Calculated properties

Li2W2O7 (P-1), at 600 K | r2SCAN | phonon frequency below which 50% of the heat is carried for a grain size of 100 nm: 45 cm^-1 | phonon frequency below which 90% of the heat is carried for a grain size of 100 nm: 229 cm^-1
Sc2Se2S (Immm, #71), 300 K | r2SCAN | phonon frequency below which 50% of the heat is carried for a grain size of 100 nm: 91 cm^-1 | phonon frequency below which 90% of the heat is carried for a grain size of 100 nm: 199 cm^-1
Sr2ZnCoO2Se2 (P3m1, #156), 600 K | r2SCAN | phonon frequency below which 50% of the heat is carried for a grain size of 100 nm: 72 cm^-1 | phonon frequency below which 90% of the heat is carried for a grain size of 100 nm: 145 cm^-1
Y4Al2O9 (P2_1/c, #14), 600 K | r2SCAN | phonon frequency below which 50% of the heat is carried for a grain size of 100 nm: 48 cm^-1 | phonon frequency below which 90% of the heat is carried for a grain size of 100 nm: 383 cm^-1